DFT results

r2SCAN+rVV10 run on Lu2CuSe3Br (P3m1, no. 156) finished: volume of the conventional unit cell (7 atoms) = 172.8 Å³
DFT (r2SCAN) run on Y3Al2Si4 (C2/m, no. 12) finished: volume of the conventional unit cell = 355.3 Å³, number of formula units Z = 2, volume per atom = 19.74 Å³